We ran PBEsol+DMFT on cubic Ta-Co compound TaCo (Pm-3m, No. 221) (remark: not the ground state) and found that its electronic heat capacity coefficient γ is 15.604 mJ/(mol K²).

We ran PBEsol+DMFT on hexagonal tungsten nickel phosphide (WNiP) (P-62m, No. 189) (uniaxial ε_[0001] = -3.6%, ε_⊥ = 0) and found that its electronic heat capacity coefficient γ is 5.424 mJ/(mol K²).

We ran PBEsol+DMFT on tetragonal Zr-Ru compound ZrRu8 (I4/mmm, No. 139) and found that its electronic heat capacity coefficient γ is 26.226 mJ/(mol K²).

We ran PBEsol+DMFT on Ru2AgNiAl4 (P4mm) and found that its electronic heat capacity coefficient γ is 8.064 mJ/(mol K²).

When rhombohedral Sc-Ir-Co-Ni compound Sc4IrCoNi2 (R-3m, No. 166) is calculated with PBEsol+DMFT, the electronic heat capacity coefficient γ is 12.952 mJ/(mol K²).

We ran PBEsol+DMFT on D019 Ti3Sn and found that its electronic heat capacity coefficient γ is 14.492 mJ/(mol K²).

We ran PBEsol+DMFT on TiCrN (P4/nmm) and found that its electronic heat capacity coefficient γ is 5.220 mJ/(mol K²).

In the lab, Mn2B (phase not stated) shows a Sommerfeld coefficient of 13.761 mJ/(mol K²). We ran PBEsol+DMFT on tetragonal manganese boride (Mn2B) (I4/mcm, No. 140) and found that its electronic heat capacity coefficient γ is 7.389 mJ/(mol K²).

We ran PBEsol+DMFT on orthorhombic Ni-Cu-Sn compound NiCu2Sn (Amm2, No. 38) and found that its electronic heat capacity coefficient γ is 4.676 mJ/(mol K²).

We ran PBEsol+DMFT on ZrNbO4 (I41md) and found that its electronic heat capacity coefficient γ is 20.268 mJ/(mol K²).

When orthorhombic Co-Ru-Al compound CoRu2Al2 (Imm2, No. 44) is calculated with PBEsol+DMFT, the electronic heat capacity coefficient γ is 10.545 mJ/(mol K²).

We ran PBEsol+DMFT on corundum-type V2O3 (R-3c, No. 167) (ε_biax = -1.2% in the (10-10) plane) and found that its electronic heat capacity coefficient γ is 75.90 mJ/(mol K²).